ordered YSn0.5Ge0.5 in Pm | DFT (LDA) | density of states within about 0.4 eV of the Fermi level: 0.515 states/eV per atom | highest zone-centre vibration of the computed cell: 204.5 cm⁻¹
PbS (100) with a Mo5Si3 (100) overlayer | r2SCAN+rVV10 | shortest distance across: 2.35 Å
Ag2Y3 in I4/mmm | DFT-r2SCAN | bulk modulus: 62 GPa
FeSr2O2F2 in I4/mmm, uniaxially strained by -3.6% along [110] | DFT-HSE06 | volume: 14.6 Å³/atom